We ran r2SCAN+rVV10 on Gd-155 Mossbauer data on AgGd<sub>2</sub>RbS<sub>4</sub> (Cmcm) and found that its Gd Mössbauer isomer shift with respect to a source in SmPd<sub>3</sub> is 0.56 mm/s, its gadolinium nuclear quadrupole coupling e²Qq is 1.82 mm/s, its V<sub>zz</sub> at the Gd nucleus is 4.13 ×10²¹ V/m² and its gadolinium electric field gradient (EFG) asymmetry parameter is 0.01.
We ran r2SCAN+rVV10 on Gd-155 Mossbauer data on GdIS (Pmmn) and found that its Gd Mössbauer isomer shift with respect to a source in SmPd<sub>3</sub> is 0.52 mm/s, its gadolinium nuclear quadrupole coupling e²Qq is 1.38 mm/s, its V<sub>zz</sub> at the Gd nucleus is 3.13 ×10²¹ V/m² and its gadolinium electric field gradient (EFG) asymmetry parameter is 0.11.